We ran r²SCAN+U on CoCrWO6 in P4_2nm and found that its VB1–VB2 splitting in the spin channel of the VBM is 0.42 eV.
We ran r²SCAN with HSE06 band edges on a trivanadium silicide/silicon (001) stack, with interfacial Mo (remark: this method failed its lab check) and found that its n-type Schottky barrier height is 0.51 eV and its p-type Schottky barrier height is 0.61 eV.
We ran r²SCAN+rVV10 on SiS2-type BeCl2 and found that its rms vibrational amplitude of beryllium along a single axis at T = 298 K is 0.157 Å and its rms vibrational amplitude of chlorine along a single axis at T = 298 K is 0.168 Å.
When KAgAl2Cl8 in R-3 is calculated with r²SCAN+rVV10, the principal EFG component Vzz at the K site is -0.31 ×10²¹ V/m², the asymmetry parameter η of the K EFG tensor is 0.00, the abs(CQ) for K is 0.459 MHz, the maximum potassium nuclear quadrupole resonance (NQR) frequency is 0.229 MHz, the principal EFG component Vzz at the Ag site is -0.79 ×10²¹ V/m² and the asymmetry parameter η of the Ag EFG tensor is 0.00.
We ran r2SCAN meta-GGA on La3AuIn2Se8 in I-42d and found that its calculated band gap is 1.9 eV.
When Mg4Pt2AlSi in P-6m2 is calculated with r2SCAN meta-GGA (remark: metallic, and in good metals electrons carry most of the heat), the K/G is 1.53, the speed of sound (longitudinal) is 5.43 km s⁻¹, the vt is 3.21 km s⁻¹, the average speed of sound is 3.56 km s⁻¹, the TD is 410 K and the minimum lattice thermal conductivity κ_min is 0.99 W m-1 K-1.
We ran PET-OMAD-S (machine-learned potential) on Cd2SnSiAs4 in Aem2 and found that its bulk modulus K is 57 GPa.
We ran r2SCAN meta-GGA on K5Nb(CN)8 in I-4 and found that its average electron effective mass is 3.00 m_0.
We ran r2SCAN meta-GGA on AgIn8Ga2 in Immm and found that its interband contribution to ε2 at 0.5 eV is 191, its interband contribution to ε2 at 0.75 eV is 119, its interband contribution to ε2 at 1 eV is 80, its interband contribution to ε2 at 1.25 eV is 56, its interband contribution to ε2 at 1.5 eV is 36 and its interband contribution to ε2 at 2 eV is 16.
When MnSi(BO3)2 in R-3 (at 300 K) is calculated with r²SCAN+U, the force from third-order IFCs as % of that from second-order IFCs at classical thermal displacements is 11, the 4ph percentage of the scattering rate of heat-carrying modes is 5 and the wave-like tunneling share of κL in percent is 2.
When amorphous Zr50N35Ta10Si5 is calculated with r2SCAN meta-GGA (remark: a learned potential made the glass; this method failed its lab check), the κ_total at room temperature is 3.21 W m-1 K-1, the electronic thermal conductivity at room temperature is 2.68 W m-1 K-1 and the phonon contribution to the thermal conductivity at room temperature is 0.54 W m-1 K-1.
When a self-localized electron in K3(CO3)F in R-3c is calculated with r2SCAN meta-GGA, the energy gain upon self-trapping is 1.15 eV, the trap level below the conduction band edge is 3.78 eV, the energy cost of the lattice distortion is 2.63 eV and the barrier height for site-to-site hopping is 1.02 eV.
We ran r²SCAN+U on SrCo2(PO4)2 in P-1 and found that its elastic shear modulus is 27.6 GPa, its Young's modulus E is 72.3 GPa, its Poisson ratio (ν) is 0.31, its ρ is 3.71 g/cm3, its bulk modulus B is 62.6 GPa and its universal elastic anisotropy index is 0.79.
We ran r²SCAN with HSE06 band edges on zinc-site aluminum (AlZn) in ZnWO3F2 in Cmcm (at the allowed chemical potentials that minimize its formation energy) (remark: further charges may be stable) and found that its midgap formation energy is -0.77 eV.
We ran DFT (PBEsol) on MgGa2GeN4 in Pmm2 and found that its min. optical phonon freq. at Γ (imag. as negative) is 137.9 cm⁻¹.
When SrCuMgF6 in P-31c is calculated with HSE06 hybrid DFT, the electronic dielectric constant is 2.05, the index of refraction is 1.43, the double refraction is 0.013, the sub-gap reflectivity R is 0.032 and the αe is 7.72 Å³ per formula unit.
We ran GFN1-xTB (tight binding) on Ga2AlBP4 in P3m1 and found that its mean atomic volume is 20 A^3/atom.
When ordered Zr0.5Ti0.5TaN2 in Pmm2 is calculated with r2SCAN meta-GGA, the a is 3.006 Å, the b-axis lattice constant is 5.461 Å, the lattice parameter c is 5.232 Å, the ρ is 10.77 g/cm3, the mean distance to the closest neighbouring atom is 2.184 Å and the shortest Ti nearest-neighbour distance is 2.193 Å.
We ran r2SCAN meta-GGA on KSmF4 in Pnma (remark: without LO-TO splitting) and found that its highest Γ-point phonon frequency is 431 cm⁻¹.
We ran r2SCAN meta-GGA on K2YNb6Cl18 in R-3 and found that its electron density-of-states effective mass is 15 m_0, its NC (300 K) is 1.5e+21 cm^-3, its energy of the next same-spin conduction band above the lowest conduction band is 0.00 eV, its energy offset to the CBM of the other spin channel is 0.05 eV, its valence-band hole effective mass is 38 m_0 and its density-of-states mass md* for holes is 11 m_0.
We ran r2SCAN meta-GGA on MnFeCoAl in F-43m and found that its C11 is 227 GPa, its C12 is 78.6 GPa and its C44 is 145 GPa.
When NbVPd2 in P4/mmm is calculated with r2SCAN meta-GGA, the maximum spin moment within an atomic sphere is 1.72 μB.
We ran PET-MAD-S 1.6 (machine-learned potential) on TaVSi in P4/nmm and found that its mean atomic volume is 14 A^3/atom.
When NaAgIn2S4 in I-4 (on the lattice of NaAgGa2S4) is calculated with DFT (PBEsol), the min. optical phonon freq. at Γ (imag. as negative) is -36.88 cm⁻¹.
We ran r2SCAN meta-GGA on LuZrSb in I4/mmm and found that its formation energy is -0.8 eV/atom.
When Co4Ga3Ge in P4/mmm (+0.5% [110] uniaxial strain) is calculated with PBEsol+DMFT, the largest long-lived d-shell local moment in the paramagnetic state is 0.306 μB, the max. instantaneous d moment is 1.383 μB and the ratio of the quasiparticle effective mass to the band mass is 1.572.
When a (10-1)-oriented Mg5CdS6 surface in C2/m (top layer Mg5CdS6, then Mg5CdS6, from the bulk band edges) is calculated with HSE06 hybrid DFT, the valence band maximum below the vacuum level is 5.7 eV.
We ran r²SCAN0 on green phase BaGd2CuO5 and found that its calculated band gap is 5.2 eV.
We ran r²SCAN+rVV10 on WMo2Te2Se2S2 in P3m1 and found that its formation energy is -0.6 eV/atom.
We ran r2SCAN meta-GGA on Ca2IrSi3 in Fmmm and found that its Ca 3d partial density of states at the Fermi level per eV per Ca atom is 0.27, its Ir 5d partial density of states at the Fermi level per eV per Ir atom is 0.59 and its Si 3p partial density of states at the Fermi level per eV per Si atom is 0.44.
When Au2O3 in Fdd2 is calculated with r²SCAN + SOC (remark: The undoped crystal's own electrons and holes change the coefficient by 10 μV/K or more up to 10¹⁸ per cm³ at 900 K, and the second set's often at heavier doping and lower temperature too. Those values hang on the gap, and on giving electrons and holes the same relaxation time. r2SCAN usually makes a gap too narrow. HSE06 gives these bands a gap of 2.47 eV), the intrinsic conductivity normalised by the relaxation time τ at 900 K is 0.0060 ×10¹⁸ per Ω m s.
We ran r2SCAN meta-GGA on HfNbNiSi2 in C2/m (remark: metallic, and in good metals electrons carry most of the heat) and found that its K/G is 1.81, its speed of sound (longitudinal) is 6.23 km s⁻¹, its vt is 3.51 km s⁻¹, its average speed of sound is 3.91 km s⁻¹, its TD is 474 K and its minimum lattice thermal conductivity κ_min is 1.2 W m-1 K-1.